Computed values

Rb2MgNp2Se6 in C2/m by r2SCAN+rVV10 => Mg quadrupolar coupling magnitude 0.855 MHz, highest Mg NQR frequency 0.252 MHz
Cd4TeSe3(010) surface in Pmm2, CdSe-terminated, with CdSe and CdTe beneath, from the bulk band edges by r2SCAN+rVV10 => conduction band minimum below the vacuum level 4.89 eV